First-principles data

Ta2V4Ga3C3 (space group C2/c) by r2SCAN meta-GGA => resistivity–mean free path product along the worst axis 35.9 ×10⁻¹⁶ Ω m²
orthorhombic TiW2MoSi8 (space group Pmmm) by r2SCAN meta-GGA => EPC constant λ 0.210, electron mean free path at 300 K 12.53 nm
orthorhombic ZrGeSeTe3 (space group Cmc21), two-dimensional structure, 2 layers by rVV10 => energy of cleavage 0.46 J/m2
P4/nmm BaHI(001) on Fm-3m MgO(100) by r²SCAN+rVV10 with HSE06 band edges => Ev(BaHI) - Ev(MgO) 0.24 eV, Ec(BaHI) - Ec(MgO) -2.96 eV
tetragonal TaP (space group I41md) by r2SCAN meta-GGA => ρ 11.19 g/cm^3, signed distance to the hull of all other phases (positive above) -189 meV atom⁻¹, cohesive energy per atom 6.70 eV/atom, density of states at the Fermi energy 0.04 per eV per atom [experiment: density = 11.15 g/cm³ (tetragonal)]
orthorhombic Ba2ZnAl (space group Imm2), -0.75% biaxial strain in the (100) plane by r2SCAN meta-GGA (remark: doubtful: the k-mesh, or the interpolation on it, may be too coarse) => minimum distance from Zn to its nearest neighbors 2.562 Å, distance from Zn to its farthest first-shell neighbor 2.562 Å, strain along the (100) plane normal 0.373 %
tetragonal Bi2Cu2O2TeSe (space group P4mm) by r²SCAN + spin-orbit coupling (remark: The undoped crystal's own electrons and holes change the coefficient by 10 μV/K or more up to 10²⁰ per cm³ at 300 K, up to 10²⁰ at 600 K and up to 10²¹ at 900 K, and the second set's often at heavier doping and lower temperature too. Those values, of which some even have their sign reversed, hang on the gap, and on giving electrons and holes the same relaxation time. r2SCAN can close a real gap. HSE06 gives these bands a gap of 0.24 eV) => Seebeck coefficient Sa of the undoped material at 300 K 15 μV/K, Seebeck coefficient Sa of the undoped material at 600 K 12 μV/K, Seebeck coefficient Sa of the undoped material at 900 K -5 μV/K, undoped thermopower at 300 K with ∇T along c 190 μV/K, undoped thermopower at 900 K with ∇T along c -158 μV/K
Fm-3m MnS(100) on Pnma Ca2Si(001) by r²SCAN+rVV10 with HSE06 band edges => Ev(MnS) - Ev(Ca2Si) -1.68 eV, Ec(MnS) - Ec(Ca2Si) 0.47 eV
ZrTe2S (space group P21/m) by r²SCAN+rVV10 => theoretical electronic band gap 0.00 eV
orthorhombic Sb3O7 (space group Imma) by r2SCAN meta-GGA => ωp 1.85 eV, r.m.s. Fermi speed 5.69 ×10⁵ m/s, resistivity–mean free path product (ρλ) 84.9 ×10⁻¹⁶ Ω m², smallest intraband plasma frequency 0.12 eV, maximum plasma energy ħω_p 3.13 eV, electrical resistivity times electron mean free path (ρ·λ) for transport along the best axis 30.2 ×10⁻¹⁶ Ω m²
orthorhombic Ag3SiF8 (space group C222) by HSE06 hybrid DFT => theoretical Eg (one spin channel) 4.21 eV
tetragonal BaMg4Sn3 (space group P4/mmm) by r2SCAN meta-GGA => ε1 at 633 nm 22, imaginary dielectric function ε2(633 nm) 19